First-principles data

## Ga<sub>2</sub>InTe<sub>3</sub> (C2/m), tellurium-site nitrogen, 4i position, fractional coordinates 0.15, 0, 0.05
r2SCAN+rVV10 with HSE06 band edges results
zero-phonon energy for electron capture at a centre of charge 0: 1.39 eV
relaxation energy for electron capture in charge state 0: 0.23 eV
mean phonon energy E<sub>ph</sub> for capture of an electron by the 0 charge state: 26 meV
lower limit of the Huang-Rhys parameter for electron capture at q = 0: 8.7
classical barrier for nonradiative electron capture in the 0 charge state: 1.47 eV
PL peak position for radiative electron capture by the 0 charge state: 1.16 eV

## Hf<sub>2</sub>Y<sub>2</sub>O<sub>5</sub>Se<sub>2</sub> (I4/mmm), hafnium antisite on the yttrium site
r2SCAN with HSE06 band edges results
remark: further charges may be stable
ZPL (h⁺ capture at q = 0): 2.49 eV
structural relaxation energy after a defect of charge 0 captures a hole: 0.55 eV
average phonon energy for hole capture in charge state 0: 50 meV
S (Huang–Rhys, lower bound) for h⁺ capture at q = 0: 11.0
classical activation energy for non-radiative capture of a hole by the defect with charge 0: 1.71 eV
free-to-bound emission peak (radiative hole capture, initial q = 0): 1.94 eV

## LuSeO<sub>3</sub>F (P2<sub>1</sub>/m), oxygen-site nitrogen, Wyckoff position 2e at (0.08, 0.25, 0.47)
r2SCAN with HSE06 band edges results
zero-phonon energy for electron capture at a centre of charge 0: 3.04 eV
relaxation energy for electron capture in charge state 0: 0.89 eV
mean phonon energy E<sub>ph</sub> for capture of an electron by the 0 charge state: 62 meV
lower limit of the Huang-Rhys parameter for electron capture at q = 0: 14.3
classical barrier for nonradiative electron capture in the 0 charge state: 1.31 eV
PL peak position for radiative electron capture by the 0 charge state: 2.16 eV

## magnesite (MgCO<sub>3</sub>) (R-3c), lithium at an interstitial site
r2SCAN with HSE06 band edges results
remark: further charges may be stable
ZPL (h⁺ capture at q = 0): 4.98 eV
structural relaxation energy after a defect of charge 0 captures a hole: 2.14 eV
average phonon energy for hole capture in charge state 0: 99 meV
S (Huang–Rhys, lower bound) for h⁺ capture at q = 0: 21.6
classical activation energy for non-radiative capture of a hole by the defect with charge 0: 0.94 eV
free-to-bound emission peak (radiative hole capture, initial q = 0): 2.84 eV

## LaSiBO<sub>5</sub> stillwellite (P3<sub>1</sub>), boron-site beryllium
r2SCAN with HSE06 band edges results
zero-phonon energy for electron capture at a centre of charge 0: 5.56 eV
relaxation energy for electron capture in charge state 0: 1.49 eV
mean phonon energy E<sub>ph</sub> for capture of an electron by the 0 charge state: 92 meV
lower limit of the Huang-Rhys parameter for electron capture at q = 0: 16.2
classical barrier for nonradiative electron capture in the 0 charge state: 2.78 eV
PL peak position for radiative electron capture by the 0 charge state: 4.07 eV

## B-Ta<sub>2</sub>O<sub>5</sub>, tantalum-site erbium
r2SCAN with HSE06 band edges results
remark: further charges may be stable
zero-phonon energy for electron capture at a centre of charge -1: 3.51 eV
relaxation energy for electron capture in charge state -1: 1.32 eV
mean phonon energy E<sub>ph</sub> for capture of an electron by the -1 charge state: 52 meV
lower limit of the Huang-Rhys parameter for electron capture at q = -1: 25.2
classical barrier for nonradiative electron capture in the -1 charge state: 0.91 eV
PL peak position for radiative electron capture by the -1 charge state: 2.19 eV

## Cs2LiScCl6 (R-3m), interstitial Cl
r2SCAN+rVV10 with HSE06 band edges results
zero-phonon energy for electron capture at a centre of charge 0: 3.47 eV
relaxation energy for electron capture in charge state 0: 1.39 eV
mean phonon energy E<sub>ph</sub> for capture of an electron by the 0 charge state: 30 meV
lower limit of the Huang-Rhys parameter for electron capture at q = 0: 45.5
classical barrier for nonradiative electron capture in the 0 charge state: 0.79 eV
PL peak position for radiative electron capture by the 0 charge state: 2.09 eV

## In<sub>2</sub>Se<sub>3</sub> (Cc), indium-site iron, at (0.03, 0.26, 0.5), Wyckoff 4a
r2SCAN+rVV10 with HSE06 band edges results
ZPL (h⁺ capture at q = -1): 1.08 eV
structural relaxation energy after a defect of charge -1 captures a hole: 0.18 eV
average phonon energy for hole capture in charge state -1: 21 meV
S (Huang–Rhys, lower bound) for h⁺ capture at q = -1: 8.8
classical activation energy for non-radiative capture of a hole by the defect with charge -1: 1.13 eV
free-to-bound emission peak (radiative hole capture, initial q = -1): 0.90 eV

## La2MgTiO6 (P21/c), Mn on Mg's site
r2SCAN with HSE06 band edges results
remark: further charges may be stable
ZPL (h⁺ capture at q = +1): 2.80 eV
structural relaxation energy after a defect of charge +1 captures a hole: 1.21 eV
average phonon energy for hole capture in charge state +1: 66 meV
S (Huang–Rhys, lower bound) for h⁺ capture at q = +1: 18.4
free-to-bound emission peak (radiative hole capture, initial q = +1): 1.59 eV

## Zn2TeSe (R3m), Fe on Zn's site, site 3a at 0 0 0
r2SCAN+rVV10 with HSE06 band edges results
zero-phonon energy for electron capture at a centre of charge +1: 1.20 eV
relaxation energy for electron capture in charge state +1: 0.14 eV
PL peak position for radiative electron capture by the +1 charge state: 1.06 eV
emission bandwidth at 300 K for electron capture by a center of charge +1: 0.20 eV

## Rb2(C6HO4Cl2)2(C6H2O4Cl2)·6H2O (P-1), C vacancy, site 2i at 0.48 0.1 0.15
r2SCAN+rVV10 with HSE06 band edges results
zero-phonon energy for electron capture at a centre of charge +1: 1.56 eV

## zircon-type VYO<sub>4</sub>, vanadium antisite on the yttrium site
HSE06 results
zero-phonon energy for electron capture at a centre of charge +1: 2.86 eV
relaxation energy for electron capture in charge state +1: 0.93 eV
mean phonon energy E<sub>ph</sub> for capture of an electron by the +1 charge state: 86 meV
lower limit of the Huang-Rhys parameter for electron capture at q = +1: 10.8
PL peak position for radiative electron capture by the +1 charge state: 1.93 eV